Calculated properties

Within r2SCAN meta-GGA, BaCa₂Zn₂Sn₂ (R3̄m) is found to have a minimum Ca–Zn interatomic distance of 2.91 Å, a minimum Zn–Sn interatomic distance of 2.96 Å and a minimum Ba–Sn interatomic distance of 3.67 Å.

Ca3Sc2Ge3O12 (Ia-3d) was studied in r2SCAN meta-GGA, where its ε∞ equals 3.54, its ε_ionic equals 7.90, its n equals 1.88, its birefringence Δn equals 0.000, its reflectance in the transparent region below the gap equals 0.094 and its electronic polarizability equals 26.8 Å³ per formula unit.

Within r²SCAN+rVV10, CaSb2Te4 (P-1) is found to have an atomic volume of 33.3 Å^3/atom.

Within r2SCAN meta-GGA, BiFeSe (Pbca) (temperature: 300 K) (remark: metallic, and in good metals electrons carry most of the heat; the lattice part leaves out scattering by electrons, so may be too high) is found to have an a-axis κph within one 100 nm crystallite of 1.7 W m⁻¹ K⁻¹, a b-axis lattice thermal conductivity of a single 100 nm grain of 1.6 W m⁻¹ K⁻¹ and a grain-interior phonon thermal conductivity parallel to c at 100 nm grain size of 1.4 W m⁻¹ K⁻¹.

Within r²SCAN+rVV10, Ba2MnScS5 (Cmc21) is found to have a conduction-band effective mass of 2.80 mₑ.

CrSb(PO₄)₂ (P2₁/m) was studied in r²SCAN+U, where its magnitude of the Sb quadrupole coupling constant equals 358 MHz and its highest-frequency Sb NQR line equals 106 MHz.

K₃TaTeSe₃ (R3m) was studied in r²SCAN+rVV10, where its EFG Vzz (K) equals -1.84 ×10²¹ V/m², its asymmetry parameter of the electric field gradient at K equals 0.31, its magnitude of the K quadrupole coupling constant equals 2.69 MHz, its highest-frequency K NQR line equals 1.36 MHz, its EFG Vzz (Ta) equals 3.26 ×10²¹ V/m² and its asymmetry parameter of the electric field gradient at Ta equals 0.00.

Within r²SCAN+rVV10, Ba2CdAs2 (Cmc21) is found to have a stiffness matrix element C44 of 19.7 GPa, a stiffness matrix element C55 of 30.1 GPa and a stiffness matrix element C66 of 30.6 GPa.

Sc₃RhInAl₂Ge₂ (Amm2) was studied in r2SCAN meta-GGA, where its ρλ figure of merit along the worst transport axis equals 32.2 ×10⁻¹⁶ Ω m².

Within optB88-vdW, γ-Ni₂SiO₄ is found to have a compression modulus of 207 GPa. In the lab, it shows a bulk modulus of 227 GPa (spinel, isothermal, K' fixed at 4).

Within r²SCAN+U, Mn3OF5 (Cm) is found to have an atomic volume of 12.4 Å^3/atom.

GeS (P6₃mc) was studied in r²SCAN+rVV10, where its Ge 4s PDOS per atom integrated over occupied states equals 1.8, its mean energy of the filled germanium 4s states measured from the valence band edge equals -7.27 eV, its Ge 4p PDOS per atom integrated over occupied states equals 2.0, its S 3p PDOS per atom integrated over occupied states equals 4.4 and its mean energy of the filled sulfur 3p states measured from the valence band edge equals -4.13 eV.